Simulation summary

SnO₂(110)/CdO(100) interface | r²SCAN+rVV10 with HSE06 band edges | VBM of SnO₂ relative to CdO: -0.03 eV | CBM of SnO₂ relative to CdO: 1.95 eV
rhombohedral NiS(101̄1), terminated by 2 S over 2 Ni | DFT (r2SCAN) | electron work function: 5.62 eV
B2 MnPd, +2.4% (001) biaxial strain, out-of-plane dimension fixed | rev-vdW-DF2 (remark: not the ground state; doubtful) | average electron speed at the Fermi level: 4.994 10⁵ m/s
tetragonal VRhPtZn [No. 99] | r²SCAN + SOC | magnetocrystalline anisotropy K: 1.35 MJ/m³ | E_MCA: 0.47 meV per magnetic atom
dry ice (CO₂), under 8 GPa pressure | DFT (LDA) (remark: doubtful) | harmonic mean of the directional hole effective masses: 2.493 m_0
tetragonal SrLa₂Al₂O₇ [No. 107] | hybrid DFT (HSE06) | calculated Eg (direct): 4.66 eV | calculated band gap including spin-orbit coupling: 4.38 eV | density: 6.21 g/cm3 | decomposition energy (negative if stable): 9 meV atom⁻¹
MgTe₂(100) with a Nb₅B₆(010) overlayer | r²SCAN+rVV10 (remark: this method failed a lab check: work of separation) | work per unit area to separate the interface into two free surfaces: 2.54 J/m^2
KAuO₂(011) with a PbO(100) overlayer | r²SCAN+rVV10 | work per unit area to separate the interface into two free surfaces: 0.35 J/m^2 | minimum atom–atom distance between film and substrate: 3.07 angstrom | potential step due to the interface dipole: 0.23 eV
monoclinic Y₂Pt₂Ga₃ [No. 12] | DFT (r2SCAN) | calculated band gap including spin-orbit coupling: 0.00 eV
tetragonal TiVGe [No. 139] | hybrid DFT (HSE06) | lowest zone-centre optic mode frequency (negative when imaginary): 138.5 cm⁻¹
trigonal ordered Cd₀.₂Zn₀.₈S [No. 156] | DFT (r2SCAN) | frequency of the most intense Raman mode: 346 cm⁻¹ | percentage contribution of the strongest mode to the total integrated Raman intensity: 39 | scattering efficiency of the strongest Raman line: 79 ×10⁻⁹ per cm per sr | summed Raman efficiency ΣS_i (all peaks): 200 ×10⁻⁹ per cm per sr | ⟨ε∞⟩: 5.43 [measured: Cd0.2Zn0.8S (alloy): electronic permittivity 5.1 (infrared reflection)]
orthorhombic BaBe₂Si₂O₇ [No. 62], at a temperature of 600 K | DFT (r2SCAN) | median heat-carrier MFP: 2.4 nm | thermal-conductivity-weighted median phonon group velocity: 2.5 km/s | median τph (heat carriers): 1.2 ps
orthorhombic Ni₂SbTe [No. 57] | DFT (r2SCAN) | real part of the dielectric function at 633 nm: -9.8 | ε2 at 633 nm: 13
rhombohedral Mg₇SBr₁₂ [No. 148] | r²SCAN+rVV10 | ΔE_hull: 42 meV atom⁻¹ | crystal binding energy relative to isolated atoms: 3.35 eV atom⁻¹ | density: 3.81 g/cm3
tetragonal Mn₂TiO₆(211) [No. 136] | DFT (r2SCAN) | E_surf: 1.32 J/m^2
orthorhombic Cd₄HgSSe₄(100) [No. 44], 4.3-Å-thick slab | HISS | surface EA: 3.73 eV